{"compound": "rhombohedral KZn₄P₃", "space_group": "#166", "system": "P-site vacancy, Wyck. 6c, x/a = 0, y/b = 0, z/c = 0.27", "method": "HSE", "remark": "further charges may be stable", "(+1/0) level relative to the valence band maximum [eV]": 1.20, "(+1/0) level's depth below the conduction band minimum [eV]": 0.00}
{"compound": "HoMg (111)/MgAl₂C₂ (0001) stack", "method": "r²SCAN+rVV10", "remark": "this method failed a lab check: work of separation", "work of separation per unit area [J/m2]": 1.76}
{"compound": "zircon-type lutetium orthovanadate", "space_group": "#141", "system": "uniaxial strain ε = +0.5% along [110]", "method": "GGA-PBEsol", "energy relative to the unstrained structure [meV atom⁻¹]": 0.064, "σ (uniaxial, tension positive) [GPa]": 0.366}
{"compound": "orthorhombic scandium(III) selenide", "space_group": "#71", "method": "GGA-PBEsol", "lowest zone-centre optic mode frequency (negative when imaginary) [cm-1]": 70.06, "lattice thermal conductivity (κ_xx + κ_yy + κ_zz)/3 at 300 K [W/m·K]": 6.966, "Tr(κ_L)/3 at 300 K with zero isotopic mass variance [W/m·K]": 7.087}
{"compound": "orthorhombic MnFePt₂Ni₄", "space_group": "#25", "system": "neutral Mn-site vacancy, 32-atom supercell", "method": "GGA-PBEsol", "mean density of states in a window of roughly ±0.4 eV centred on E_F [states/eV per atom]": 0.899, "spin polarisation near the Fermi level [%]": -14.28, "total spin moment per cell [Bohr magnetons]": 34.63, "largest local magnetic moment (spin contribution) [Bohr magnetons]": 3.400}
{"compound": "orthorhombic MgCd₃Ga₅", "space_group": "#42", "system": "applied [100]–[001] shear of +2.4%", "method": "PET-OMat-S (machine-learned potential)", "energy relative to the unstrained structure [meV atom⁻¹]": 0.267, "shear stress component [GPa]": 0.159}
{"compound": "hexagonal SnWS₂Se₂", "space_group": "#187", "method": "r²SCAN+rVV10", "lowest zone-centre optic mode frequency (negative when imaginary) [cm-1]": -43.04}
{"compound": "tetragonal BaPuTi₂O₆", "space_group": "#123", "method": "r²SCAN+U", "average net Bader charge per Ba atom [e]": 1.55, "average net Bader charge per Pu atom [e]": 2.08, "average net Bader charge per Ti atom [e]": 2.24, "average net Bader charge per O atom [e]": -1.35}